Computed values

We ran r2SCAN on tetragonal Ba1 Cu2 O5 Y1 in P4/mmm and found that its formation energy relative to the convex hull is 23 meV/atom, its cohesive energy (E_coh) is 5.25 eV atom⁻¹, its total density of states (TDOS) at E_F is 0.04 per eV per atom, its Sommerfeld parameter γ from the bare DOS at E_F is 0.90 mJ/(mol K²) and its calculated density is 6.46 g cm⁻³.

We ran r2SCAN on monoclinic Al3 C3 Cr4 Ti2 in C2/c and found that its formation energy relative to the convex hull is 68 meV/atom, its cohesive energy (E_coh) is 5.13 eV atom⁻¹, its total density of states (TDOS) at E_F is 0.39 per eV per atom, its Sommerfeld parameter γ from the bare DOS at E_F is 10.9 mJ/(mol K²) and its calculated density is 4.86 g cm⁻³.